First-principles data

Within DFT (r2SCAN), intermetallic Sc4RhAgAu2 (space group R-3m) is found to have an energy above hull of 32 meV/atom, a cohesive energy of 4.66 eV/atom, a states at Fermi level of 0.70 per eV per atom, an unenhanced Sommerfeld coefficient of 13.28 mJ/(mol K²), a density of 8.67 g/cm³ and a formation energy with spin-orbit coupling of -0.771 eV/atom.